Simulation summary

At the DFT-r2SCAN level, SrTiTaIr$_2$ (space group I$\bar{4}$m2, tetragonal) shows a Ti quadrupolar coupling constant C$_Q$ (absolute value) of 30.0 MHz, a frequency of the uppermost Ti NQR line of 6.43 MHz, an electric field gradient V$_{zz}$ at Ta of 23.2 ×10²¹ V/m², a η$_Q$(Ta) of 0.00, a Ta quadrupolar coupling constant C$_Q$ (absolute value) of 1781 MHz and a frequency of the uppermost Ta NQR line of 382 MHz.
According to DFT-r2SCAN, Eu$_2$Mn$_5$Al$_{12}$ (space group R$\bar{3}$m, rhombohedral) has an electric field gradient V$_{zz}$ at Eu of -4.35 ×10²¹ V/m², a η$_Q$(Eu) of 0.00, a Eu quadrupolar coupling constant C$_Q$ (absolute value) of 94.9 MHz and a frequency of the uppermost Eu NQR line of 28.5 MHz.
At the r2SCAN+rVV10 level, P63/mmc Ti(0001) on R-3 MgTiO3(0001) (remark: this method failed a lab check: work of separation) shows an interface separation energy of 2.67 J m⁻².
According to DFT-HSE06, PdAuBi (space group I4mm, tetragonal) has a calculated band gap including spin-orbit coupling of 0.00 eV.
At the DFT-r2SCAN level, In$_3$AsS$_3$ (space group Cm, monoclinic) shows a heat of formation of -0.62 eV/atom.
According to DFT-r2SCAN, Ti$_2$Co$_3$Zn (space group P$\bar{3}$m1, trigonal) has a calculated electronic band gap of 0.00 eV.
At the HISS level, V$_2$In (space group I4/mmm, tetragonal) (ε_[001] = -1.5%, uniaxial) shows a density of states within about 0.2 eV of the Fermi energy of 0.400 states/eV per atom, an avg. Fermi velocity v$_F$ of 6.026 10⁵ m/s, an energy difference ΔE with respect to the unstrained lattice of 1.899 meV per atom and a uniaxial tensile stress (negative in compression) of -2.744 GPa.
At the DFT-r2SCAN level, Rh3Si (space group Pnma) shows an ε′(633 nm) of -4.8 and an imaginary relative permittivity (2nk) at 633 nm of 30.
At the r2SCAN+rVV10 level, ScPO$_4$(100) (zircon structure) with a Pd(111) overlayer (remark: this method failed a lab check: a work of adhesion's change between two substrates) shows a work of interfacial separation per unit area of 0.780 J m⁻², a work of adhesion W$_{ad}$ (at most 2γ_metal) of 0.781 J m⁻² and an equilibrium wetting angle θ$_{eq}$ of 126 deg.
At the r2SCAN with HSE06 band edges level, O$_{i}$ in Ag$_2$GaBO$_4$ (space group I$\bar{4}$, tetragonal) (at the chemical potentials of the host's decomposition phases) (remark: further charges may be stable) shows a formation energy at the VBM for charge state -1 of 3.69 eV and a formation energy at the VBM for charge state -2 of 6.05 eV.
According to DFT-HSE06, Ba$_2$RhIrO$_6$ (space group C2/m, monoclinic) has a calculated direct gap E$_g$^dir of 0.81 eV.
According to r2SCAN + spin-orbit coupling, FeRhCu (space group I4mm, tetragonal) has a μ$_{orb}$ of Cu (spins ∥ c) of 0.006 Bohr magnetons.
According to DFT-r2SCAN, Cu$_2$C$_5$NH$_4$SCl (space group Pc, monoclinic) has a calculated direct gap E$_g$^dir of 2.01 eV.
According to DFT-r2SCAN, Ca$_2$ZnSn$_2$ (space group C2/m, monoclinic) has a 3d-projected local density of states at the Fermi level per eV per calcium atom of 0.21, a 3d-projected local density of states at the Fermi level per eV per zinc atom of 0.005, a 5s-projected local density of states at the Fermi level per eV per tin atom of 0.020 and a 5p-projected local density of states at the Fermi level per eV per tin atom of 0.16.
According to WC, a (10$\bar{1}$0) slab of AlGeO$_3$ (space group P$\bar{3}$1m, trigonal) (thickness t = 8.4 Å) has a valence band maximum below the vacuum level of 6.62 eV.
According to DFT-r2SCAN, LiCu$_2$Sn (space group P6$_3$/mmc, hexagonal) has an electric field gradient V$_{zz}$ at Li of 0.12 ×10²¹ V/m², a η$_Q$(Li) of 0.00, a Li quadrupolar coupling constant C$_Q$ (absolute value) of 0.117 MHz, a frequency of the uppermost Li NQR line of 0.058 MHz, an electric field gradient V$_{zz}$ at Cu of -1.99 ×10²¹ V/m² and a η$_Q$(Cu) of 0.00.
At the r2SCAN+U level, Bi$_2$NiO$_6$ (space group P4$_2$/mnm, tetragonal) shows a Bi 6s orbital occupancy per atom of 1.0, a centroid of the occupied Bi 6s PDOS (E$_{VBM}$ = 0) of -9.04 eV, a Bi 6p orbital occupancy per atom of 1.1, a centroid of the occupied Bi 6p PDOS (E$_{VBM}$ = 0) of -4.19 eV, a Ni 3d orbital occupancy per atom of 8.1 and a centroid of the occupied Ni 3d PDOS (E$_{VBM}$ = 0) of -2.19 eV.
At the DFT-r2SCAN level, TbPdTl (space group P$\bar{6}$2m, hexagonal) shows an ε$_2$ at 3 eV excluding the intraband (Drude) term of 18 and an ε$_2$ at 5 eV excluding the intraband (Drude) term of 6.5.
At the HSE06 + spin-orbit coupling level, the junction between In$_{0.5625}$Al$_{0.25}$Ga$_{0.1875}$P and In$_{0.4375}$Al$_{0.3125}$Ga$_{0.25}$P, (110) orientation, at the in-plane lattice constant of GaAs shows a valence band discontinuity ΔE$_v$ (positive if higher in In$_{0.5625}$Al$_{0.25}$Ga$_{0.1875}$P) of 0.079 eV.
According to DFT-r2SCAN, Ag$_2$BiSnSe$_4$ (space group R3m, rhombohedral) has a calculated band gap including spin-orbit coupling of 0.00 eV.
According to HISS+SOC, L12 TiPt$_3$ (P = 8 GPa) has a lowest ω$_{opt}$(Γ) (< 0 if imaginary) of 116.7 cm^-1.
At the DFT-r2SCAN level, Cs$_3$EuF$_7$ (space group Cm, monoclinic) shows an average volume per atom of 24.0 Å3/atom.
According to r2SCAN+rVV10, HgV$_2$O$_2$F$_8$ (space group P$\bar{1}$, triclinic) has a formation energy relative to the convex hull of 0.0 meV per atom, a cohesion energy of 4.43 eV/atom, a density ρ of 4.95 g/cm³ and an E$_{form}$ (SOC) of -2.624 eV/atom.
At the DFT-r2SCAN level, CsRb2CdF6 (space group P-1) shows a Curie point of 60 K, a T$_{MF}$ of 387 K, a Curie-Weiss temperature θ$_{CW}$ of 376 K and a magnon bandwidth of 2020 meV.